r²SCAN gives tetragonal Pt₂ZrMgSb₂ (I4̄2d, No. 122) a Fröhlich coupling constant α for electrons of 0.071, an electron polaron binding energy of 1.7 meV, an electron-polaron mass m_pol of 0.12 mₑ, a Fröhlich coupling constant α for holes of 0.097, an Eb (hole polaron) of 2.4 meV and an effective longitudinal optical phonon frequency of 24 meV.
r²SCAN predicts that monoclinic MgB₂S₄O₁₆ (C2/c, No. 15) has a mean Mg Bader volume of 4.7 Å3, a mean B Bader volume of 1.1 Å3, a mean S Bader volume of 3.5 Å3 and a mean O Bader volume of 15.6 Å3.
r2SCAN+U predicts that LiIn2CrCl6 (Fm-3m) has an atomic volume of 23.6 Å3/atom.
r²SCAN predicts that cubic IrCr₄Mo (F4̄3m, No. 216) (remark: metallic, and in good metals electrons carry most of the heat) has a K/G of 2.52, a longitudinal wave speed cL of 5.98 km s⁻¹, a transverse elastic wave velocity vt of 3.05 km s⁻¹, a Debye velocity of 3.41 km s⁻¹, a Debye characteristic temperature of 438 K and a minimum phonon thermal conductivity of 1.2 W/m·K.
HISS gives tetragonal UAsTe (P4/nmm, No. 129) (+1.5% (001) biaxial strain) a density of states within about 0.2 eV of the Fermi energy of 0.233 states/eV per atom, a spin polarisation near the Fermi level of 18.22 %, a largest single-site spin moment (m_max) of 2.004 μB, a strain energy per atom of 4.647 meV/atom and a mean in-plane stress σ∥ (positive = tensile) of 1.998 GPa. In experiments on unstrained UAsTe (UGeTe type, I4/mmm), the ordered moment is 1.6 μB (for U).
r²SCAN gives Sr2Pt3Ga5 (Ibam) a per-atom electron population of the occupied Pt(5d) states of 9.0, a centroid of the occupied Pt 5d PDOS (EF = 0) of -3.54 eV, a per-atom electron population of the occupied Ga(4s) states of 1.2, a centroid of the occupied Ga 4s PDOS (EF = 0) of -6.49 eV, a per-atom electron population of the occupied Ga(4p) states of 2.3 and a centroid of the occupied Ga 4p PDOS (EF = 0) of -3.17 eV.
rev-vdW-DF2 predicts that monoclinic Sb₄Te (P2₁/m, No. 11) has a density ρ of 6.53 g cm⁻³ and a DOS(EF) of 0.34 per eV per atom.
r2SCAN with HSE06 band edges predicts that a Ga-site vacancy in monoclinic Ga₆Sr₅O₁₄ (P2₁/c, No. 14) (4e site at (0.39, 0.06, 0.21), most favorable growth conditions for the defect) (remark: further charges may be stable) has an energy of formation for net charge +3 with the electron chemical potential at the VBM of 1.35 eV, an energy of formation for net charge +2 with the electron chemical potential at the VBM of 1.74 eV, an energy of formation for net charge +1 with the electron chemical potential at the VBM of 2.57 eV, an energy of formation for net charge 0 with the electron chemical potential at the VBM of 4.16 eV, an energy of formation for net charge -1 with the electron chemical potential at the VBM of 5.68 eV and an energy of formation for net charge -2 with the electron chemical potential at the VBM of 8.19 eV.
HSE12s predicts that the (110) surface of Zn3S2Se (Cmc21) (7.6 Å film) has a calculated energy gap of 3.70 eV.
r2SCAN+rVV10 predicts that triclinic C₁₂H₇Cl₄NO₂S (P1̄, No. 2) has a mean C Bader volume of 10.1 Å3, a mean H Bader volume of 5.6 Å3, a mean O Bader volume of 17.5 Å3, a mean N Bader volume of 13.2 Å3, a mean S Bader volume of 5.6 Å3 and a mean Cl Bader volume of 30.0 Å3.
r2SCAN+D3(BJ) predicts that monoclinic TiZrS₄ (P2/m, No. 10) (+1.5% (100) biaxial strain) has a calculated lowest direct band-gap energy E_dir of 0.674 eV.
PBE0 predicts that Si-site Mg complexed with Si-site P in α-quartz SiO₂ (remark: the host may rearrange around Mg_Si–P_Si(+1)) has a (+1/0) charge transition level above the VBM of 1.68 eV.
r²SCAN gives the (10-10) surface of Sc2Pt4GaAl (P-3m1) (ending in half a plane of GaAl over ScPt2) a direction-averaged surface stress (tensile positive) of 0.9 N/m.
r²SCAN predicts that NiZnGe (F-43m) has a per-atom electron population of the occupied Ni(3d) states of 9.0, a centroid of the occupied Ni 3d PDOS (EF = 0) of -2.14 eV, a per-atom electron population of the occupied Zn(3d) states of 10, a centroid of the occupied Zn 3d PDOS (EF = 0) of -7.38 eV, a per-atom electron population of the occupied Ge(4s) states of 1.6 and a centroid of the occupied Ge 4s PDOS (EF = 0) of -8.86 eV.
r²SCAN predicts that tetragonal CuPdMg₆ (I4/mmm, No. 139) has a density of states at the Fermi level of 0.28 per eV per atom.
r2SCAN+rVV10 predicts that RbAgScCl6 (C2) has an average Bader charge of Rb of 0.89 e, an average Bader charge of Ag of 0.86 e, an average Bader charge of Sc of 2.02 e and an average Bader charge of Cl of -0.63 e.
r²SCAN predicts that orthorhombic FeMn₂ (Cmcm, No. 63) has a bare conduction-electron plasma energy Ep of 3.36 eV, a minimum unscreened ħω_p over polarizations of 2.97 eV, a lowest bulk plasmon energy of 10.73 eV, a Q_LSP (−ε′/ε″) at 633 nm of 0.06, a solar-weighted absorptance of an optically thick sample of 42 % and a T_vis of a 10 nm film of 25 %.
r²SCAN predicts that monoclinic Ir₂Bi₅O₁₂ (C2/m, No. 12) has a largest local spin moment inside an integration sphere of 0.25 μB.
r2SCAN+rVV10 gives orthorhombic HgNdCsTe₃ (Cmcm, No. 63) an E_f of -1.21 eV atom⁻¹.
GGA-PBEsol predicts that AgAuCu2Co2Sn2 (Pmmm) (1 + 1 superlattice) has an E_f of 0.08 eV atom⁻¹.
r²SCAN predicts that orthorhombic In₂Y (Imma, No. 74) has a mean imaginary part of the interband dielectric function from 800 to 2500 nm of 30.
r2SCAN+rVV10 gives the (010) surface of RbBiSiS4 (P21/c) (ending in half a plane of S over half a plane of S and S, from the bulk band edges) a valence band maximum below the vacuum level of 6.18 eV.
r²SCAN predicts that Ba3Ga2Sn7 (P2/m) has a lightness in the CIE L*a*b* color space of 81, a redness (a*) of 0.00, a b* value of 3 and a CIE 1976 a,b chroma of 3.
r²SCAN predicts that interstitial O in ScHf2N3 (P-3m1) has an Eb of one added O atom of 0.74 eV, an effective volume of one added oxygen atom of 12.3 Å3 and a net spin moment change of the simulation cell after inserting one oxygen atom of 0.00 μB.
PBEsol+DMFT gives triclinic CuSrLiCl₃F₃ (P1, No. 1) (remark: not the ground state) a maximum PM-phase persistent d-shell moment of 0.917 μB and a maximum instantaneous local moment of a d shell of 1.057 μB.
GGA-PBEsol gives orthorhombic TaInO₄ (Cmmm, No. 65) (shear strain of +1.5% between the [010] and [100] directions) a minimum optical phonon frequency ω_min at the Γ point (imaginary modes negative) of 38.71 1/cm, a mean electronic dielectric constant ε∞ of 5.059 and a polarization-averaged long-wavelength refractive index of 2.249.
BLYP predicts that NbIr (P4/mmm) has a density of states within about 0.4 eV of the Fermi energy of 0.895 states/eV per atom.
r2SCAN+rVV10 gives rhombohedral In₂HoKI₆ (R3, No. 146) an atomic volume of 44.1 Å3/atom.
PET-OMat-S (machine-learned potential) predicts that tetragonal Li₂GeN₂ (I4/mmm, No. 139) has an E_f of -0.19 eV atom⁻¹.
r²SCAN predicts that hexagonal Al₃PdIrNiZr₃ (P6̄, No. 174) has a reflectance at 450 nm of 50 %, a reflectance at 550 nm of 59 %, a reflectance at 633 nm of 55 % and a reflectance at 650 nm of 55 %.
r²SCAN predicts that monoclinic Ga₅InAg₆ (C2/m, No. 12) has a density of states at the Fermi level of 0.31 per eV per atom.
r²SCAN predicts that tetragonal AlGa₂Ni₃ (P4/mmm, No. 123) has a calculated energy gap of 0.00 eV.